BaZn$_3$ intermetallic (Pmmn) by DFT (r2SCAN) => resistivity times mean free path along worst axis 51.2 ×10⁻¹⁶ Ω m²
lithium zinc titanium oxide (Li$_2$ZnTiO$_4$) (I-42m), temperature: 300 by r2SCAN+U => lattice thermal conductivity in its best direction at 300 K by the Boltzmann equation in r2SCAN+U 22.24 W/(m K), mean lattice thermal conductivity with one isotope of each element at 300 K by the Boltzmann equation in r2SCAN+U 20.28 W/(m K), share of the heat-carrying phonons' scattering that is by four-phonon collisions at 300 K by the Boltzmann equation in r2SCAN+U 6.2 %, free path beyond which half of the heat is carried at 300 K by the Boltzmann equation in r2SCAN+U 57.9 nm, lattice thermal conductivity along a at 300 K by the Boltzmann equation in r2SCAN+U 22.24 W/(m K), lattice thermal conductivity along b at 300 K by the Boltzmann equation in r2SCAN+U 22.24 W/(m K)
tungsten iron germanide (WFe$_4$Ge) (Imma) by DFT (r2SCAN) => nearest neighbours (Fe–Fe) 2.49 Å, nearest neighbours (Fe–Ge) 2.51 Å, nearest neighbours (W–Fe) 2.54 Å
spinel ZnCr$_2$O$_4$ by hybrid DFT (HSE06) => sizes of the largest moments within atomic spheres (Cr) 2.46 μB
copper tin arsenide (CuSnAs) (P3m1) by DFT (r2SCAN) => absorption of a small sphere in water (400 to 700 nm) 9.5 μm²/μm³, absorption of a small sphere in water (700 to 1350 nm) 3.5 μm²/μm³
Mn$_2$Co$_2$RhIrAl$_2$ (P-4m2) by DFT (r2SCAN) => reflectance (450 nm) 50 %, reflectance (550 nm) 49 %, reflectance (633 nm) 47 %, reflectance (650 nm) 47 %
aluminum vanadium oxide (AlVO$_4$) (P2/c), at 3 GPa by DFT (PBEsol) => lowest optical phonon at the zone centre (negative if imaginary) 137.2 cm⁻¹, mean electronic relative permittivity 6.959, long-wavelength refractive index (mean over directions) 2.638
diamond-cubic Ge (Fd-3m), $\mathrm{Fe_{i}}$ by r2SCAN with HSE06 band edges (remark: further charges may be stable) => zero phonon line (hole capture at charge 0) 0.46 eV, relaxation energy (hole capture at charge 0) 0.20 eV, mean phonon energy (hole capture at charge 0) 25 meV, emission peak if radiative (hole capture at charge 0) 0.26 eV
tungsten molybdenum sulfide (WMo$_3$S$_8$) (P-6m2) by r2SCAN+rVV10 => calculated band gap 1.00 eV
UPt$_2$Sn intermetallic (P6$_3$/mmc) by PBEsol+SOC (remark: doubtful) => net magnetic moment 0.17 μB/atom
Sr$_3$La$_3$AgCo$_7$O$_{21}$ (R3) by DFT (r2SCAN) => volume 11.1 Å³/atom
HfNbGa$_6$ intermetallic (P4/mmm) by DFT (r2SCAN) => permittivity at 633 nm (ε1) 18, permittivity at 633 nm (ε2) 23
Rb$_6$CuSi$_2$O$_8$ (P-1) by r2SCAN+U => mean Bader charge (Rb) 0.85 e, mean Bader charge (Cu) 1.04 e, mean Bader charge (Si) 3.27 e, mean Bader charge (O) -1.58 e
TaTi$_3$S$_4$Se$_4$ (P3m1), on the lattice of TaMo3S4Se4 by r2SCAN+D3(BJ) => lowest optical phonon at the zone centre (negative if imaginary) 14.75 cm⁻¹
iron manganese antimonide (Fe$_2$MnSb) (Fm-3m) by DFT (r2SCAN) => sizes of spin moments (with spin-orbit coupling, Fe) 2.17 μB, sizes of spin moments (with spin-orbit coupling, Mn) 3.43 μB
Ba$_4$Fe$_2$WMoO$_{12}$ (C2) by r2SCAN+U => highest phonon frequency 805 cm-1, mean phonon frequency 301 cm-1, Debye temperature of the mean phonon frequency 577 K, widest phonon gap 60 cm-1, zero point energy 55.9 meV/atom, isochoric specific heat at 298 K 0.359 J/(g K)